DFT results

| formula | space group | theory | result |
|---|---|---|---|
| LaScHfO₅ | Pna2₁, no. 33 | r²SCAN | unit-cell volume (32 atoms) 394.9 Å³; volume per atom 12.34 Å³ |
| Ra2SrI6 | I4/mmm | r²SCAN+rVV10 | unit-cell volume 849.8 Å³; number of formula units Z 2; volume per atom 47.21 Å³ |
| EuIr₂Si₂ | I4/mmm, no. 139 | RPBE | unit-cell volume (Z = 2) 176.0 Å³ |
| Sn3CSi | R3m | PBEsol | unit-cell volume (hexagonal axes, 30 atoms) 683.0 Å³; volume per atom 22.77 Å³ |
| SnSi₂ | Imma, no. 74 | GFN1-xTB (tight binding) | unit-cell volume 296.2 Å³; number of formula units Z 4 |
| GeSi5N8 | Pm | PET-OMAD-S+D3(BJ) (machine-learned potential) | unit-cell volume 149.0 Å³; number of atoms in the cell 14; volume per atom 10.65 Å³ |
| Ge₂Br₃F | C2/m, no. 12 | r²SCAN+rVV10 | unit-cell volume 692.9 Å³; number of atoms in the cell 24; volume per atom 28.87 Å³ |
| LuCuS2 | P3m1 | PET-OMAD-S (machine-learned potential) | unit-cell volume 74.99 Å³; number of formula units Z 1 |
| Ni₆AgAl | P4/mmm, no. 123 | r²SCAN | unit-cell volume (8 atoms) 92.56 Å³ |
| InAlO3 | Cc | PET-MAD-S 1.6+D3(BJ) (machine-learned potential) | unit-cell volume 295.5 Å³; number of formula units Z 4 |
| zinc-blende HfC | - | r²SCAN+rVV10 | unit-cell volume 126.0 Å³; number of formula units Z 4 |
| TiMo₂TaSi₄ | Pmm2, no. 25 | MS1 | unit-cell volume 118.3 Å³; number of atoms in the cell 8; volume per atom 14.79 Å³ |
| La₆BiS₁₂ | R3̄, no. 148 | HISS | unit-cell volume (hexagonal axes, Z = 3) 1563 Å³ |
| hcp Ru | - | SCAN | unit-cell volume 26.70 Å³; number of atoms in the cell 2; volume per atom 13.35 Å³ |
| ScRh2Sb | Fm-3m | r²SCAN | unit-cell volume 264.3 Å³; number of formula units Z 4; volume per atom 16.52 Å³ |
| Eu₃Ni₄In₄ | I4̄3m, no. 217 | MACE-MPA-0 (machine-learned potential) | unit-cell volume (22 atoms) 495.0 Å³ |
| LaFe₂Al₂B | P4/mmm, no. 123 | r²SCAN | unit-cell volume 95.40 Å³; number of formula units Z 1 |
| Sr₂CoAuN | P4/mmm, no. 123 | LDA | unit-cell volume 96.69 Å³; number of formula units Z 1 |
| HfTiN₂ | P4/mmm, no. 123 | revPBE | unit-cell volume 43.96 Å³; number of formula units Z 1 |
| TiCoPtCu | Pmmm | PBE | unit-cell volume 52.93 Å³; number of atoms in the cell 4; volume per atom 13.23 Å³ |
| ScTiAl₆ | P4/mmm, no. 123 | AM05 | unit-cell volume 128.9 Å³; number of atoms in the cell 8; volume per atom 16.11 Å³ |
| Ti2N2S | Cmc21 | PBE | unit-cell volume 370.6 Å³; number of formula units Z 4; volume per atom 18.53 Å³ |
| Cu₃Zn | P6̄m2, no. 187 | PBEsol | unit-cell volume 47.27 Å³; number of atoms in the cell 4 |
| GeSbAs₂ | Cm, no. 8 | r²SCAN | unit-cell volume (8 atoms) 193.4 Å³; volume per atom 24.18 Å³ |
| V6Mo3AlZn2 | Immm | MACE-MPA-0 (machine-learned potential) | unit-cell volume 334.8 Å³; number of atoms in the cell 24; volume per atom 13.95 Å³ |
| Ba₂SrAl₂SnSe₉ | P3̄m1, no. 164 | PBEsol | unit-cell volume 391.9 Å³; number of formula units Z 1 |
| W₂AuAl₅ | P4/mmm, no. 123 | EAM (force field) | unit-cell volume 136.0 Å³; number of formula units Z 1 |
| Al3GaP4 | P-43m | PET-OMat-S (machine-learned potential) | unit-cell volume 167.1 Å³; number of formula units Z 1; volume per atom 20.88 Å³ |
| BaSrSnO₄ | Cmcm, no. 63 | r²SCAN | unit-cell volume 438.5 Å³; number of atoms in the cell 28 |
| Pd4Te7S | R3 | PBE | unit-cell volume (hexagonal axes) 869.5 Å³; number of atoms in the cell 36 |
| Sn2ZnS3 | P-3m1 | PBE | unit-cell volume 132.3 Å³; number of atoms in the cell 6; volume per atom 22.05 Å³ |
| LaMoN₃ | P2₁/m, no. 11 | PBEsol | unit-cell volume 165.1 Å³; number of formula units Z 2 |